Task: estimate the r²SCAN+rVV10 shifted to the HSE06 gap result for C₆H₂₄I₂N₄O₂ in P2₁/c, no. 14.
Answer: onset of direct absorption at 1 per μm 5.53 eV, theoretical onset above band gap 0.05 eV, onset of direct absorption at 10 per μm 6.17 eV, direct absorption at 589 nm 0.00 per μm and efficiency of an ideal solar cell 0.5 μm thick by direct absorption 0.0 %

Task: estimate the r²SCAN shifted to the HSE06 gap result for beta-Sn₂P₂O₇ in P1̄, no. 2.
Answer: onset of direct absorption at 1 per μm 4.38 eV, theoretical onset above band gap 0.32 eV, onset of direct absorption at 10 per μm 4.72 eV, direct absorption at 589 nm 0.00 per μm and efficiency of an ideal solar cell 0.5 μm thick by direct absorption 0.0 %

Task: estimate the r²SCAN+rVV10 shifted to the HSE06 gap result for C2H4LiNaO5 in P-1.
Answer: onset of direct absorption at 1 per μm 6.67 eV, theoretical onset above band gap 0.13 eV, onset of direct absorption at 10 per μm 7.44 eV, direct absorption at 589 nm 0.00 per μm and efficiency of an ideal solar cell 0.5 μm thick by direct absorption 0.0 %

Task: estimate the r²SCAN shifted to the HSE06 gap result for Rb₃TlCr₂O₈ in P3̄m1, no. 164.
Answer: onset of direct absorption at 1 per μm 3.76 eV, theoretical onset above band gap 0.07 eV, onset of direct absorption at 10 per μm 3.76 eV, direct absorption at 589 nm 0.00 per μm and efficiency of an ideal solar cell 0.5 μm thick by direct absorption 0.4 %